Calculated properties

LiAg3Mn2O6 [#12] was studied in r²SCAN+U, where its TN equals 72 K, its mean-field transition temperature TMF equals 93 K, its θCW equals 62 K, its energy span of the magnon dispersion equals 21 meV and its max. magnon speed equals 2.7 km/s. TiAlGe [#63] was studied in r2SCAN, where its ε1 at 633 nm equals 9.3 and its Im(ε) at 633 nm equals 26. ordered Zr0.25Ti0.75V2 [#8] was studied in r2SCAN, where its electric field gradient (EFG) Vzz at zirconium nuclei equals 4.06 ×10²¹ V/m², its Zr-site field-gradient asymmetry parameter equals 0.36, its magnitude of the Zr quadrupole coupling constant equals 17.3 MHz and its max. NQR freq. (Zr) equals 5.06 MHz. MgPd5 [#12] was studied in r2SCAN, where its Pd 4d PDOS at EF (states/eV/Pd atom) equals 1.34.